Computed values

P-62m palladium silicide (11-21) contact to Pnma NdRhO3 (011) | r²SCAN+rVV10 with HSE06 band edges (remark: this method failed a lab check: a barrier's change between two metals on one substrate; 4f levels left out) | Schottky barrier height for electrons 1.00 eV | Schottky barrier height for holes 1.26 eV
antifluorite Mg2Sn in Fm-3m | B3LYP | modulus of elasticity in shear (isotropic) 33.6 GPa | polycrystalline elastic modulus E 80.0 GPa | Poisson's ratio (polycrystalline average) 0.190 | elastic stiffness constant C11 83.5 GPa | elastic stiffness constant C12 22.7 GPa | elastic stiffness constant C13 22.7 GPa; vs experiment: shear modulus 34.2 GPa (Voigt average from measured stiffnesses), C11 82.4 GPa, C12 20.8 GPa (300 K)
C10H16N2O2 in P-1, pressure: 1.5 GPa | HSE06+D3(BJ) | computed E_gap 4.08 eV
La6PtSb2 in P-62m | r²SCAN+rVV10 | volume scaling exponent of the magnetic moment 3.69 | K 49.6 GPa